Formula, Space group, Case, Functional, Remark, Result
RbSrZnCl5, "C2/c, monoclinic", -, DFT-HSE06, -, calculated Eg^dir 6.16 eV; calculated band gap including spin-orbit coupling 6.14 eV
HgGa2SiSb4, "I-42m, tetragonal", -, r2SCAN+rVV10, -, modulus of elasticity in shear 31 GPa; modulus of elasticity 78 GPa
Hf6PdBi2, P-62m, -, DFT-r2SCAN, -, unsigned quadrupole coupling constant (QCC) of Bi 13.0 MHz; highest-frequency Bi NQR line 2.16 MHz
HfSnN2, "P-3m1, trigonal", spin-paired calculation, DFT-HSE06, -, calculated Eg^dir 1.16 eV; density ρ 8.58 g cm⁻³
C4H12N2S2Zn, "C2/c, monoclinic", -, r2SCAN+rVV10, -, B/G 2.53; longitudinal speed of sound 3.16 km/s; transverse sound velocity 1.61 km/s; average speed of sound 1.80 km/s; Debye temperature 251 K; amorphous limit of the lattice thermal conductivity 0.78 W m⁻¹ K⁻¹
Hf4SnGeN2, "P-6m2, hexagonal", -, DFT-r2SCAN, -, mean atomic volume 16 Å³ per atom
Ba4FeTi2O10, "Cmce, orthorhombic", at 300 kelvin, r2SCAN+U, -, frequency at which the normalised accumulated lattice thermal conductivity for 100 nm crystallites reaches 50% 68 1/cm; frequency at which the normalised accumulated lattice thermal conductivity for 100 nm crystallites reaches 90% 365 1/cm
VOs, "Pm-3m, cubic", -, DFT-r2SCAN, -, TC 521 K; TMF 591 K; Curie-Weiss temperature θCW 591 K; spin-wave bandwidth 819 meV
Mg2Rh2Al, "P4/mbm, tetragonal", -, DFT-r2SCAN, -, calculated band gap 0.0 eV
Li3PdGa3O8, "R-3m, rhombohedral", -, DFT-r2SCAN, -, 4d orbital population per Pd atom (occupied states) 7.9; occupied Pd 4d band centre relative to the VBM -3.42 eV; 4s orbital population per Ga atom (occupied states) 0.5; occupied Ga 4s band centre relative to the VBM -5.42 eV; 4p orbital population per Ga atom (occupied states) 0.7; occupied Ga 4p band centre relative to the VBM -3.70 eV
Rb4TlNp3Se8, "R-3m, rhombohedral", -, r2SCAN+rVV10, -, Bader partial charge averaged over Rb sites 0.79 e; Bader partial charge averaged over Tl sites 0.58 e; Bader partial charge averaged over Np sites 1.85 e; Bader partial charge averaged over Se sites -1.16 e
YMnFeP2, "I-4m2, tetragonal", -, DFT-r2SCAN, -, calculated band gap 0.0 eV
Y3Pd5, "P-62m, hexagonal", -, DFT-r2SCAN, -, interband contribution to ε2 at 3 eV 13; interband contribution to ε2 at 5 eV 6.6
Mn2CuAl3, "Cmmm, orthorhombic", (131) surface plane, DFT-r2SCAN, -, surface energy per unit area 1.5 J m-2
TaMo2O6, "P42nm, tetragonal", -, r2SCAN+U, -, tantalum electric field gradient (Vzz) 15.2 ×10²¹ V/m²; ηQ(Ta) 0.36; unsigned quadrupole coupling constant (QCC) of Ta 1167 MHz; highest-frequency Ta NQR line 247 MHz
Ca5Mg2Ni2, "Cmce, orthorhombic", -, DFT-r2SCAN, -, unscreened Drude ħω_p 2.80 eV; minimum unscreened plasma energy over polarizations 2.32 eV; energy of the lowest plasmon mode 9.67 eV; plasmonic quality factor −ε1/ε2 at 633 nm 0.75; solar absorptance of an opaque sample 33 %; T_vis of a 10 nm film 42 %
Ti6SnBi2, "P-62m, hexagonal", -, DFT-r2SCAN, -, interband contribution to ε2 at 3 eV 12; interband contribution to ε2 at 5 eV 11
CaBe2As2, P-3m1, -, r2SCAN + SOC, "The undoped crystal's own electrons and holes change the coefficient by 10 μV/K or more up to 10¹⁸ per cm³ at 900 K, and the second set's often at heavier doping and lower temperature too. Those values hang on the gap, and on giving electrons and holes the same relaxation time. r2SCAN usually makes a gap too narrow. HSE06 gives these bands a gap of 1.14 eV", "intrinsic charge-carrier density (ni, 600 K) 1.4e+16 per cm³; intrinsic charge-carrier density (ni, 900 K) 4.5e+17 per cm³"
CaY2SnO6, "R3, rhombohedral", ε_biax = +4.5% in the (10-10) plane, r2SCAN+rVV10, -, mean atomic volume 14 Å³ per atom
Mg2Si(111) on trigonal La2O3(0001), -, -, r2SCAN+rVV10, -, work of separation 0.964 J m-2; shortest distance across the interface 2.01 Å; interface dipole 0.564 eV
Sr2InSbSe5, "Cmc21, orthorhombic", -, r2SCAN+rVV10 shifted to the HSE06 gap, -, static refractive index n(0) 2.88; high-frequency dielectric constant ε∞ 8.32; n(589 nm) 3.45; birefringence in the long-wavelength limit 0.255; birefringence at 589 nm 0.534; absorption threshold for vertical transitions at α = 1 μm⁻¹ 2.12 eV
Ba6AuAs, P-31c, -, DFT-r2SCAN, -, heat of formation -0.6 eV per atom
AgPS, Pnma, "As on S's site, in the growth that favours it most", r2SCAN with HSE06 band edges, -, E_form (EF at midgap) 0.80 eV
Ni2Ge3O8, "C2/m, monoclinic", -, r2SCAN+U, -, Ge–O nearest-neighbor distance 1.85 Å; Ni–O nearest-neighbor distance 1.97 Å